Calculated properties

We ran HSE06 hybrid DFT on kesterite Ag2ZnGeS4 (I-4) and found that its lowest zone-center optical phonon frequency (negative if imaginary) is 37.33 cm^-1.